Simulation summary

TlBi2O4I (space group P4/mmm); optB86b-vdW; cell volume V (8 atoms) 148.9 Å³
MgTaAu6 (space group P4/mmm); r²SCAN; conventional cell volume 140.5 Å³; number of formula units Z 1
Np2TaRh9 (space group P-3m1); DFT-LDA; volume of the unit cell (12 atoms) 176.8 Å³; volume per atom 14.73 Å³
Sn2Si3 (space group Imm2); r²SCAN; unit cell volume 511.3 Å³; number of formula units Z 4
Ca2CuAl3 (space group R-3m); GGA-PBEsol; cell volume (hexagonal axes, Z = 3) 352.8 Å³; volume per atom 19.60 Å³
CsSiCl2F3 (space group C2); r2SCAN+rVV10; unit-cell volume (Z = 4) 611.0 Å³
LaPt2Si (space group Amm2); r²SCAN; conventional cell volume (16 atoms) 320.3 Å³
Y4BiSb2Se (space group P2/m); r2SCAN+rVV10; cell volume V 228.3 Å³; number of atoms in the cell 8
LaPtGa2 (space group Cmcm); r²SCAN; volume of the unit cell (16 atoms) 340.6 Å³
YIn2Ga2N5 (space group Immm); r²SCAN; volume of the unit cell (20 atoms) 236.2 Å³; volume per atom 11.81 Å³
CsK3Li2Sb2 (space group Pm); GGA-PBEsol; volume of the unit cell 292.0 Å³; number of atoms in the cell 8
NaSbF6 (space group Fm-3m); GGA-PBEsol; unit cell volume 588.9 Å³; number of atoms in the cell 32
Bi2SO6 (space group Cmce); r²SCAN; unit cell volume (Z = 4) 425.7 Å³
Cu6SnGa (space group Pmm2); GGA-PBEsol; unit cell volume 103.6 Å³; number of formula units Z 1
NbMo2ReS8 (space group P-6m2); PBE+D3(BJ); unit-cell volume 210.8 Å³; number of formula units Z 1
Ga2AlAsSe3 (space group Cm); HSE; volume of the unit cell 346.8 Å³; number of atoms in the cell 14
NbC (space group P63/mmc); PET-OMAD-S (machine-learned potential); unit-cell volume 43.79 Å³; number of formula units Z 2
MgMnSi (space group P4/nmm); r²SCAN; unit-cell volume 100.2 Å³; number of atoms in the cell 6
InGa5Al2Sb8 (space group Cm); GGA-PBEsol; unit-cell volume (32 atoms) 942.8 Å³
Sc3Ru2Cu (space group Cmmm); GGA-PBEsol; volume of the unit cell (12 atoms) 192.4 Å³; volume per atom 16.04 Å³
DyRuSi2 (space group P21/m); r²SCAN; unit cell volume (Z = 2) 140.3 Å³; volume per atom 17.54 Å³
AuGa2 (space group Fm-3m); GGA-PBE; unit-cell volume 238.8 Å³; number of atoms in the cell 12; volume per atom 19.90 Å³
Ta4WGeB2 (space group I4/mcm); r²SCAN; unit cell volume 443.5 Å³; number of formula units Z 4
InAlGa2AsPSb2 (space group Cm); GGA-PBEsol; volume of the unit cell 419.1 Å³; number of atoms in the cell 16
Ti3In (space group P4/mmm); HSE12s; unit cell volume 72.03 Å³; number of atoms in the cell 4
wurtzite AlAs; GGA-PBEsol; cell volume V (4 atoms) 91.85 Å³
Ga6PAs3Sb2 (space group Pmm2); PBEsol+D3; unit cell volume (Z = 1) 288.9 Å³
Ag2Al (space group I4/mmm); GGA-PBEsol; volume of the unit cell (6 atoms) 96.09 Å³
FeTiO3(OH) (space group Pc); r2SCAN+U; cell volume 129.2 Å³; number of atoms in the cell 14
La3CmO4Cl4 (space group Pmm2); r²SCAN; cell volume V 231.1 Å³; number of atoms in the cell 12
Fe2Sn (space group P-3m1); GGA-PBEsol; cell volume V (Z = 1) 42.66 Å³
Hg3BeSe4 (space group I-42m); r2SCAN+rVV10; unit cell volume (16 atoms) 405.3 Å³; volume per atom 25.33 Å³